DFT results

With r2SCAN, we obtain for GeCN₂ (P2/c, monoclinic) a computed E_P at the smallest direct gap of 0.00 eV.

Calculations on TaIrCo₂ (P4/mmm, tetragonal) with r2SCAN yield a N(E) within ~0.2 eV of E_F of 0.605 states/eV per atom, an average band velocity magnitude at E_F of 3.552 10⁵ m/s, a ħω_p (directional average) of 4.452 eV, a ħω_p,ab of 4.290 eV, an unscreened plasma frequency along c of 4.761 eV and a directionally averaged resistivity–mean free path product of 11.72 10⁻¹⁶ Ω m².

Calculations on KLiBeCl4 (Ama2) with PBE yield a density of 1.81 g cm⁻³, an energy relative to competing phases of -7 meV atom⁻¹ and an E_coh of 3.47 eV/atom.

With r²SCAN+D4, we obtain for Zr₂Se₃ (R3m, rhombohedral) a formation energy per atom of -1.49 eV/atom.

Calculations on neutral P on the Sb site in ordered InP₀.₅Sb₀.₅ (P4̄m2, tetragonal) (32-atom cell) with HSE06 yield a computed widest band gap in the vicinity of the Fermi level of 0.379 eV and a computed energy gap between occupied and unoccupied states of 0.379 eV.

With PBE, we obtain for ReP2 (Pnnm) a bulk modulus of 191 GPa.

With r2SCAN, we obtain for Sc₄B₃C (Cmcm, orthorhombic) (remark: the magnetic order is undecided) a largest local moment of 0.20 Bohr magnetons, a saturation magnetic polarisation J_s of 0.05 T, a Fermi-level spin polarization magnitude of 20 % and an energetic preference for ferromagnetism over the lowest-lying alternative ordering of 0.0 meV per magnetic atom.

Calculations on LiPt₅ (P6/mmm, hexagonal) with revPBE yield a N(E) within ~0.2 eV of E_F of 0.734 states/eV per atom.

In the lab, unstrained BN (zinc blende, F-43m) shows a longitudinal speed of sound of 16000 m/s (orientational average, inelastic X-ray scattering) and a transverse speed of sound of 11200 m/s (orientational average, inelastic X-ray scattering). In the lab, unstrained BN (zincblende, F-43m) shows a Debye temperature of 1700 K. Calculations on BN (F-43m) (+1.2% uniaxial strain along [001]) with PBEsol yield a speed of sound (longitudinal, polycrystalline) of 15.94 km s⁻¹, a transverse acoustic velocity v_T in polycrystalline form of 10.48 km s⁻¹ and a Debye temperature from elastic constants of 1890 K.

Calculations on GaAs with 10^16.3 zinc dopant atoms per cubic centimetre, synthesized at 850 °C with the anion share set to 0.35 with HSE (33% exact exchange) defect energies in mass action yield a log10 of the p-type carrier density in 1/cm³ of 16.29, a log₁₀ solid solubility (cm⁻³) of 19.91 and a supersaturation (μ − μ_sat) of -1.50 eV.

Calculations on Ti₆CO₂ (P3̄1m, trigonal) with r2SCAN yield a volume per atom of 12.4 Å³ per atom.

Calculations on a nanosheet of ordered W₀.₅Mo₀.₅S₂ (+1.5% biaxial strain in its plane) with PBE yield an IP of 5.75 eV.

With HSE06, we obtain for CrSI (Pmmn, orthorhombic) a computed energy gap of 1.36 eV.

Calculations on Ta₃Al (P6₃/mmc, hexagonal) with r2SCAN yield a N(E) within ~0.2 eV of E_F of 1.206 states/eV per atom.

Calculations on the titanium disulphide (001) surface (Immm, orthorhombic) with PBE yield a work function Φ of 5.63 eV.

With r2SCAN, we obtain for ordered Rb₀.₇₅Na₀.₂₅Ge (Cc, monoclinic) a formation energy per atom of -0.25 eV/atom.